Simulation summary

Task: estimate the r2SCAN+rVV10 with HSE06 band edges result for interstitial H in Ag2CdSnS4 (Pc) (in the growth that favours it most).
Answer: defect formation energy of the +1 charge state for EF at the valence band edge 0.25 eV and defect formation energy of the -1 charge state for EF at the valence band edge 2.84 eV

Task: estimate the r2SCAN with HSE06 band edges result for iron at the aluminum position (Fe_Al) in 3R-AgAlO2 (in equilibrium with the host's decomposition products).
Answer: defect formation energy of the -1 charge state for EF at the valence band edge 3.18 eV

Q: What does r2SCAN+rVV10 with HSE06 band edges give for Si on Al's site in Sr2GaAlSe5 (Cmc21) (in the growth that favours it most)?
A: The defect formation energy of the +1 charge state for EF at the valence band edge is -0.31 eV, the defect formation energy of the 0 charge state for EF at the valence band edge is 0.82 eV and the defect formation energy of the -1 charge state for EF at the valence band edge is 2.31 eV.

Task: estimate the r2SCAN with HSE06 band edges result for the hydrogen interstitial (H_i) in rhombohedral C2N2O2Sr (No. 161) (at the defect's most favorable μ limit).
Answer: defect formation energy of the +1 charge state for EF at the valence band edge -1.49 eV, defect formation energy of the 0 charge state for EF at the valence band edge 2.61 eV and defect formation energy of the -1 charge state for EF at the valence band edge 5.24 eV

Q: What does r2SCAN with HSE06 band edges give for N on O's site in ScTaO4 (Pnc2) (site 4c at 0.34 0.74 0.56, in the growth that favours it most) (remark: further charges may be stable)?
A: The defect formation energy of the +3 charge state for EF at the valence band edge is -2.22 eV, the defect formation energy of the +2 charge state for EF at the valence band edge is -1.04 eV, the defect formation energy of the +1 charge state for EF at the valence band edge is 1.13 eV, the defect formation energy of the 0 charge state for EF at the valence band edge is 2.46 eV and the defect formation energy of the -1 charge state for EF at the valence band edge is 4.26 eV.

Q: What does r2SCAN with HSE06 band edges give for the arsenic interstitial (As_i) in zircon-type HfO4Si (at the defect's most favorable μ limit) (remark: further charges may be stable)?
A: The defect formation energy of the -1 charge state for EF at the valence band edge is 13.07 eV, the defect formation energy of the -2 charge state for EF at the valence band edge is 18.35 eV and the defect formation energy of the -3 charge state for EF at the valence band edge is 23.07 eV.

Task: estimate the r2SCAN+rVV10 with HSE06 band edges result for a native thorium interstitial (Th_i) in tetragonal INTh (No. 129) (at the defect's most favorable μ limit).
Answer: defect formation energy of the +4 charge state for EF at the valence band edge -2.38 eV, defect formation energy of the +3 charge state for EF at the valence band edge -1.38 eV, defect formation energy of the +2 charge state for EF at the valence band edge 0.46 eV, defect formation energy of the +1 charge state for EF at the valence band edge 2.64 eV, defect formation energy of the -1 charge state for EF at the valence band edge 8.32 eV and defect formation energy of the -2 charge state for EF at the valence band edge 12.96 eV

Q: What does r2SCAN with HSE06 band edges give for a native germanium interstitial (Ge_i) in orthorhombic GeN2Zn (in equilibrium with the host's decomposition products) (remark: further charges may be stable)?
A: The defect formation energy of the -2 charge state for EF at the valence band edge is 15.34 eV.